With r²SCAN+rVV10, we obtain for C15H14AuCl2NS2 in No. 15 a ⟨V_Bader⟩(N) of 10.2 Å3, a ⟨V_Bader⟩(H) of 6.7 Å3, a ⟨V_Bader⟩(Au) of 20.4 Å3, a ⟨V_Bader⟩(C) of 10.4 Å3, a ⟨V_Bader⟩(S) of 23.9 Å3 and a ⟨V_Bader⟩(Cl) of 31.5 Å3.
Calculations on a neutral Hf vacancy in Hf2ZnC in R-3m (28-atom cell) with DFT (PBEsol) yield an average DOS within approximately ±0.4 eV of the Fermi level of 0.445 states/eV per atom.
Calculations on Ta9VO25 in I-4 with DFT (r2SCAN) yield a root-mean-square displacement of Ta along one axis at 298 K of 0.061 Å, a root-mean-square displacement of V along one axis at 298 K of 0.067 Å and a root-mean-square displacement of O along one axis at 298 K of 0.091 Å.
With r²SCAN with hybrid band edges, we obtain for a-Ga0.6Al0.4O1.5 on GaN (remark: a learned potential made the glass) a valence band discontinuity (barrier for holes) of 1.198 eV.
Calculations on Al3 Ge2 Hf3 Ni1 in No. 189 with DFT (r2SCAN) yield a single-crystal elastic constant C11 of 209 GPa, a single-crystal elastic constant C12 of 114 GPa, a single-crystal elastic constant C13 of 89.5 GPa, a single-crystal elastic constant C33 of 241 GPa and a single-crystal elastic constant C44 of 103 GPa.
Calculations on Al3 Sr2 Zn1 in No. 25 with DFT (r2SCAN) yield a formation energy per atom of -0.25 eV atom⁻¹.
Calculations on TiWCS2 in P3m1 with r²SCAN+rVV10 yield an atomic volume of 14.7 Å³ per atom.
With r²SCAN + SOC, we obtain for mobile electrons in B4 Bi1 O12 Sc3 in No. 155 a Seebeck coefficient at 900 K and a carrier concentration of 1e+18 cm⁻³ of -774 μV/K, a Seebeck coefficient at 900 K and a carrier concentration of 1e+19 cm⁻³ of -576 μV/K, a Seebeck coefficient at 900 K and a carrier concentration of 1e+20 cm⁻³ of -377 μV/K and a Seebeck coefficient at 900 K and a carrier concentration of 1e+21 cm⁻³ of -179 μV/K.
With r²SCAN+rVV10, we obtain for Co1 S1 Te1 in No. 156 a ⟨V_Bader⟩(Co) of 10.4 Å3, a ⟨V_Bader⟩(Te) of 25.6 Å3 and a ⟨V_Bader⟩(S) of 20.1 Å3.
Calculations on Ge5 Nb2 Si1 V1 in No. 5 with DFT (PBEsol) yield a formation energy per atom of -0.40 eV atom⁻¹.
Calculations on Fe3 Hf2 Zn1 in No. 194 with DFT (r2SCAN) yield a Hf-site μ_spin magnitude (incl. SOC) of 0.21 μ_B and a Fe-site μ_spin magnitude (incl. SOC) of 2.37 μ_B.
With DFT (PBEsol), we obtain for K1 Na1 Se1 in No. 166 a CBM effective mass of 0.25 m0.
With r²SCAN+U, we obtain for F7 K1 Ni2 Tl2 in No. 139 an in-plane (ab) electron effective mass of 0.62 m0 and an electron effective mass along the c axis of 15 m0.
Calculations on Gd3Si5 on Si(110), with segregated Ga with DFT (r2SCAN) yield an interfacial energy of 0.88 J/m^2.
With DFT (r2SCAN), we obtain for Zr4IrCu3 in R-3m an interband imaginary permittivity ε″ at 3 eV of 8.4 and an interband imaginary permittivity ε″ at 5 eV of 11.
With HSE12s, we obtain for Mo1 Pt1 in No. 123 a lowest zone-centre optic mode frequency (negative when imaginary) of 131.6 1/cm.